Simulation summary

At the r2SCAN+rVV10 with HSE06 band edges level, Pm-3m Cu3Au(111)/C2/m CuNbO3(021) (remark: this method failed a lab check: a barrier's change between two metals on one substrate) shows an electron barrier of 0.44 eV and a hole barrier of 1.80 eV. At the r2SCAN meta-GGA level, Zr3NiPt2Al3 (space group P-62m) shows a calculated band gap with spin-orbit coupling of 0.00 eV. At the r2SCAN meta-GGA level, Sn3(PO4)F3 (space group R3) shows an elastic constant (C11) of 32.2 GPa, an elastic constant (C12) of 6.4 GPa, an elastic constant (C13) of 7.2 GPa, an elastic constant (C33) of 61.8 GPa, an elastic constant (C44) of 15.0 GPa and an elastic constant (C14) of 5.1 GPa. At the r2SCAN+rVV10 level, BaAu2SiSeS3 (space group P1) shows a field gradient Vzz (Se) of -25.5 ×10²¹ V/m² and a field gradient's asymmetry (Se) of 0.60.